DFT results

According to DFT-LDA, fluorine in an interstitial position in orthorhombic Nb1 P1 Sc1 in Pnma, orthorhombic has a F binding energy (one added atom) of 3.76 eV, a volume change on inserting one F atom of 8.6 Å^3 and a change in total magnetic moment of the cell on adding one F atom of 0.00 Bohr magnetons.